First-principles data

crystal & symmetry & method & computed bandgap energy [eV] \\
\hline
RuPd$_3$Si$_3$Ge & Pm & DFT (LDA) & 0.0 \\